First-principles data

Compound	Symmetry	Case	Method	Remark	Result
tetragonal ordered TiNiCuGa₀.₅Al₀.₅	#115	-	r²SCAN	metallic, and in good metals electrons carry most of the heat	K/μ 2.60; longitudinal wave velocity 5.98 km/s; v_t 3.02 km/s; Debye sound velocity v_D 3.38 km/s; Debye temp. 430 K; minimum phonon thermal conductivity 1.2 W/(m K)
CsAc(SeO4)2	P-3	-	r²SCAN shifted to the HSE06 gap	-	direct optical absorption onset E_onset at 1 μm⁻¹ 6.75 eV; calculated E_onset − E_g 0.77 eV; direct optical absorption onset E_onset at 10 μm⁻¹ 7.15 eV; linear absorption coefficient (direct transitions, 589 nm) 0.00 per μm; ideal solar conversion efficiency of a 0.5 micron thick PV cell without phonon-assisted absorption 0.0 %
Mg3Zn4Ga2	C2/m	-	r²SCAN	-	interband imaginary permittivity ε″ at 3 eV 12; interband imaginary permittivity ε″ at 5 eV 2.5
monoclinic Rb₂Mg₃Br₈	#12	-	r²SCAN+rVV10	-	zz component of the Rb electric-field-gradient tensor in its principal axis system -4.71 ×10²¹ V/m²; EFG asymmetry (Rb) 0.20; Rb quadrupolar coupling constant C_Q (absolute value) 15.2 MHz; highest Rb NQR frequency 7.65 MHz
Y2CoIrAl	Imm2	-	r²SCAN + spin-orbit coupling	-	spin magnetization 0.11 T
MnU2N3	Immm	-	r²SCAN	-	magnetic moment per atom 0.26 Bohr magnetons per atom
ScInS3	R3m	-	optB86b-vdW	-	formation enthalpy -1.28 eV/atom
tetragonal RbLi₂AsSe₄	#121	-	r²SCAN+rVV10	-	electron effective mass in the ab plane 0.59 m_e; electron effective mass along c 0.48 m_e
tetragonal Zr₈Pd₃Zn	#123	-	r²SCAN	-	D(E_F) 0.59 per eV per atom
hexagonal Mo₉Se₁₁	#176	T = 600 K	r²SCAN	metallic, and in good metals electrons carry most of the heat; the lattice part leaves out scattering by electrons, so may be too high	lattice contribution to the thermal conductivity 1.1 W/(m K); lattice thermal conductivity κ_pure of isotopically pure material 1.1 W/(m K); lattice contribution to the thermal conductivity with 100 nm grains 0.82 W/(m K); phonon thermal diffusivity 0.64 mm²/s; isochoric heat capacity per unit volume 1.69 MJ/(m³ K); mode-heat-capacity-weighted average anharmonic linewidth as a percentage of frequency 3.6
tetragonal Mn₂Ga₅	#127	-	r²SCAN	-	zz component of the Mn electric-field-gradient tensor in its principal axis system -4.87 ×10²¹ V/m²; EFG asymmetry (Mn) 0.57; Mn quadrupolar coupling constant C_Q (absolute value) 38.9 MHz; highest Mn NQR frequency 11.0 MHz
amorphous B₀.₆Si₀.₄O₁.₇/molybdenum disulfide monolayer	-	-	r²SCAN with hybrid band edges	a learned potential made the glass; this method failed its lab check	conduction-band offset ΔE_c (barrier for electrons) 3.873 eV; valence-band offset ΔE_v (barrier for holes) 4.527 eV
hexagonal Ba₂FeNbO₆	#194	-	r²SCAN+U	-	electron effective mass in the ab plane 1.6 m_e; electron effective mass along c 2.4 m_e
monoclinic Bi₂MgO₄	#12	-	r²SCAN	-	electron DOS mass m_de 0.54 m_e; effective density of states at the conduction band edge at 300 K 1e+19 cm⁻³; energy separation to the next conduction band 1.88 eV; hole mass 1.7 m_e; m_h* (DOS) 3.0 m_e; effective valence band density of states (300 K) 1.3e+20 cm⁻³
α-Ta₂C	-	dilute Rh solute	r²SCAN	it replaces Ta; with a chemical potential of -0.64 eV for the replaced atom	enthalpy of solution from the pure element 1.33 eV
triclinic ordered In₀.₅Ga₁.₅O₃	#2	-	r²SCAN	-	electron DOS mass m_de 0.25 m_e; effective density of states at the conduction band edge at 300 K 3.1e+18 cm⁻³; energy separation to the next conduction band 3.57 eV; hole mass 5.1 m_e; m_h* (DOS) 15 m_e; effective valence band density of states (300 K) 1.4e+21 cm⁻³